Calculated properties

BaLaNiSbO₆ (Cm) by PBEsol -> net moment 0.20 μB per atom
Co₂PdFe₂ (C2/m) by r2SCAN -> net moment 1.95 μB per atom